{"formula": "O8Te3Ti", "sg": "Ia-3", "case": "T/K = 300", "xc": "r²SCAN", "third-order anharmonic force in classically sampled thermal configurations as a percent of the harmonic force": 14, "percentage contribution of four-phonon processes to the scattering of heat-carrying phonons": 16, "percentage of κ_lat carried by phonon coherences": 57}
{"formula": "GeTeSe glass (atomic ratio Ge:Te:Se = 14:11:75)", "xc": "r2SCAN+rVV10", "remark": "a learned potential made the glass", "mass density (ρ) [g/cc]": 4.422, "tensile modulus [GPa]": 14.548, "average coordination number": 2.297, "bond length averaged over all bonds [Å]": 2.416, "ΔE_form [eV/atom]": -0.034}